Calculated properties

tetragonal RuTiSi (No. 107) was studied in r²SCAN, where its unit cell volume (6 atoms) equals 82.80 Å³ and its volume per atom equals 13.80 Å³.
monoclinic Al2CoIr (No. 4) was studied in GGA-PBE, where its unit cell volume (8 atoms) equals 106.8 Å³ and its volume per atom equals 13.35 Å³.
Within r²SCAN, orthorhombic Al3Cu2NiTiY2 (No. 38) is found to have a unit cell volume (18 atoms) of 312.2 Å³.
SrNi2As4 (Fddd) was studied in r²SCAN, where its unit cell volume (56 atoms) equals 1133 Å³ and its volume per atom equals 20.24 Å³.
Within GGA-PBEsol, cubic triiron silicide (No. 221) is found to have a unit cell volume of 43.76 Å³ and a number of atoms in the cell of 4.
monoclinic hafnium germanate (No. 12) was studied in HSE, where its unit cell volume (Z = 4) equals 307.7 Å³.
orthorhombic Bi2Na2O3Se (No. 44) was studied in PBE+D3(BJ), where its unit cell volume (Z = 2) equals 333.0 Å³.
Within r²SCAN, orthorhombic In2CdGeN4 (No. 31) is found to have a unit cell volume of 229.4 Å³ and a number of formula units Z of 2.
Within r²SCAN+rVV10, Bi2Sn5As2Te5 (R-3m) is found to have a unit cell volume (hexagonal axes, 42 atoms) of 1259 Å³.
Within GGA-PBEsol, ScGaN2 (R-3m) is found to have a unit cell volume (hexagonal axes) of 124.1 Å³ and a number of formula units Z of 3.
Within GGA-PBEsol, rhombohedral Li2NaP (No. 160) is found to have a unit cell volume (hexagonal axes, 12 atoms) of 229.7 Å³.
CdSnF6 (R-3) was studied in r²SCAN+rVV10, where its unit cell volume (hexagonal axes) equals 339.8 Å³, its number of formula units Z equals 3 and its volume per atom equals 14.16 Å³.